Computed values

r2SCAN+rVV10 run on TlBiO2 (#119) finished: theoretical VBM–CBM gap = 0.74 eV
MS2 run on c-BN, at 5 GPa finished: theoretical VBM–CBM gap = 4.97 eV; vs measured: BN (cubic, F-43m) at ambient pressure: band gap = 6.4 eV